Computed values

single-layer WS2 covered by rhombohedral Al2O3(0001)
functional: r²SCAN+rVV10
remark: an idealized interface; this method failed its lab check
inverse interface capacitance (electronic and ionic response): -0.8 m²/F
excess equivalent oxide thickness Δteq with ions relaxed in the field: -0.3 angstrom

hexagonal MoN(10-10) covered by tetragonal HfO2(001)
functional: r²SCAN+rVV10
remark: an idealized interface; this method failed its lab check
inverse interface capacitance (electronic and ionic response): -0.7 m²/F
excess equivalent oxide thickness Δteq with ions relaxed in the field: -0.2 angstrom